r2SCAN+U run on ZnMn2(PO4)2 (C2/c) finished: net magnetic moment μ = 0.00 μ_B/atom
r²SCAN run on MgPd4In (Cmmm) finished: EFG Vzz (Mg) = -0.19 ×10²¹ V/m², EFG asymmetry parameter η at the Mg site = 0.27, Mg quadrupolar coupling magnitude = 0.933 MHz, highest Mg NQR frequency = 0.276 MHz, EFG Vzz (In) = -0.58 ×10²¹ V/m², EFG asymmetry parameter η at the In site = 0.53
r²SCAN run on CaSc3Rh4 (R-3m) finished: N(EF) = 0.32 per eV per atom
r²SCAN run on LaZnAl (Pnma) finished: elastic constant C44 = 55.6 GPa, elastic constant C55 = 43.5 GPa, elastic constant C66 = 50.6 GPa
r²SCAN run on PrFeSi (P4/nmm) (remark: 4f moments left out) finished: volume dependence of the magnetic moment, ∂ln m/∂ln V = 0.78, bulk modulus under hydrostatic loading = 73.4 GPa
r²SCAN run on Y4Co7Si6 (Im-3m) finished: reflectance at 450 nm = 44 %, reflectance at 550 nm = 54 %, reflectance at 633 nm = 59 %, reflectance at 650 nm = 58 %
r²SCAN run on Ti4CSb (C2/c) finished: volume-normalized absorption cross section of a small nanosphere in water (400–700 nm) = 14 μm²/μm³, volume-normalized absorption cross section of a small nanosphere in water (700–1350 nm) = 4.9 μm²/μm³
r²SCAN run on CuSi (Immm) finished: elastic constant C11 = 283 GPa, elastic constant C12 = 80.1 GPa, elastic constant C13 = 77.4 GPa, elastic constant C22 = 164 GPa, elastic constant C23 = 89.0 GPa, elastic constant C33 = 204 GPa
HSE run on KIBr2 (R-3m) finished: average volume per atom = 50.1 A^3/atom
r²SCAN run on Lu5Pd2In4 (Pbam) finished: Lu 5d PDOS at EF (states/eV/Lu atom) = 0.64, Lu 4f PDOS at EF (states/eV/Lu atom) = 0.002, Pd 4d PDOS at EF (states/eV/Pd atom) = 0.11, In 5s PDOS at EF (states/eV/In atom) = 0.033, In 5p PDOS at EF (states/eV/In atom) = 0.34
r²SCAN run on SrAu2Sn2 (C2/m) finished: ΔHf = -0.56 eV per atom
r²SCAN run on Ag2MgF4 (I4/mmm) (remark: has imaginary modes; without LO-TO splitting) finished: highest Γ-point phonon frequency = 576 cm-1
HSE06+D3 run on NaOCN (R3m) finished: total (electronic + ionic) dielectric constant = 4.1
r²SCAN run on Ti5RuZn4 (P4/mmm) finished: Ti 3d PDOS at EF (states/eV/Ti atom) = 0.53, Ru 4d PDOS at EF (states/eV/Ru atom) = 0.098, Zn 3d PDOS at EF (states/eV/Zn atom) = 0.007
GGA-PBEsol run on CoPt3Al4 (R3), at 6 GPa finished: lowest zone-centre optic mode frequency (negative when imaginary) = 104.3 cm-1
r2SCAN+rVV10 shifted to the HSE06 gap run on CuAuBr4 (C2/c) finished: n(589 nm) at 24° from the a axis = 0.94, b-axis refractive index at 589 nm = 1.87, principal refractive index at 589 nm (axis inclined 44° to c) = 2.13